We ran r2SCAN+rVV10 on As1 Lu12 P1 S8 (space group Amm2) and found that its unit cell volume (Z = 2) is 885.7 Å³ and its volume per atom is 20.13 Å³.
When Br5 Hg1 Pb1 Rb1 (space group C2/c) is calculated with r2SCAN+rVV10, the unit cell volume is 1196 Å³, the number of formula units Z is 4 and the volume per atom is 37.37 Å³.
When Ag1 Al2 Au1 S4 (space group I$\bar{4}$) is calculated with B1WC, the unit cell volume (Z = 2) is 327.2 Å³.
We ran r2SCAN+U on Ni1 O6 Po1 Ra2 (space group Fm$\bar{3}$m) and found that its unit cell volume is 590.4 Å³, its number of atoms in the cell is 40 and its volume per atom is 14.76 Å³.
When maricite-type NaFePO$_4$ is calculated with r2SCAN+rVV10, the unit cell volume (Z = 4) is 304.6 Å³.
We ran r2SCAN meta-GGA on BaV3O8 (space group C2/m) and found that its unit cell volume (Z = 2) is 363.2 Å³ and its volume per atom is 15.13 Å³.
When Pd3Pt5B4 (space group Cm) is calculated with MACE-MPA-0 (machine-learned potential) (remark: doubtful: it relaxed to a cell whose proportions differ from the given one's by over 8%), the unit cell volume is 319.0 Å³, the number of formula units Z is 2 and the volume per atom is 13.29 Å³.
We ran DFT (PBEsol) on O6 Ti2 W1 (space group P$\bar{3}$1m) and found that its unit cell volume is 93.26 Å³ and its number of formula units Z is 1.